Computed values

At the r²SCAN+U level, monoclinic SrNiCo2O6 [C2/m] shows an E_form of -1.58 eV/atom.
At the hybrid DFT (HSE06) level, rhombohedral RbF3 [R-3m] shows a calculated E_g^dir of 4.28 eV.